L1₁-ordered PtCu was studied in PET-OMAD-S (machine-learned potential), where its energy of formation equals -0.16 eV per atom.
MgV₂O₄ (space group No. 88) was studied in r2SCAN+U, where its mean linear thermal expansion at 300 K equals 5.2 ppm/K, its mean linear thermal expansion from 300 to 1000 K equals 6.8 ppm/K, its fully quasi harmonic thermal expansion at 300 K equals 5.3 ppm/K, its mean Gruneisen parameter at 300 K equals 0.94, its thermal pressure at 300 K equals 2.7 MPa/K and its zero point swelling equals 0.77 % of volume.
Ba₂FeNbO₆ (space group No. 225) (absolute temperature 300 K) was studied in r2SCAN+U, where its frequency below which heat is carried in 100 nm grains (50%) equals 148 cm-1 and its frequency below which heat is carried in 100 nm grains (90%) equals 307 cm-1.
Within r2SCAN+U+rVV10, KSrMnI₅ (space group No. 15) is found to have a field gradient Vzz (K) of 1.61 ×10²¹ V/m², a field gradient's asymmetry (K) of 0.31, a quadrupole coupling size (K) of 2.35 MHz, a highest NQR line (K) of 1.19 MHz, a field gradient Vzz (Sr) of -4.30 ×10²¹ V/m² and a field gradient's asymmetry (Sr) of 0.33.
Pnnm CrB4(001) on P-3m1 CaZn2As2(0001) was studied in r2SCAN+rVV10, where its shortest distance across equals 2.13 Å and its interface dipole equals 0.63 eV.
Ca₂In (space group No. 62) was studied in r2SCAN, where its resistivity at 300 K (a) equals 84 μΩ cm, its resistivity at 300 K (b) equals 110 μΩ cm and its resistivity at 300 K (c) equals 170 μΩ cm.
LaMnC₂ (space group No. 9) was studied in r2SCAN, where its volume equals 14.5 Å³ per atom.
Within HSE06, SrCaScInTe₄ (space group No. 10) is found to have a calculated band gap of 1.12 eV.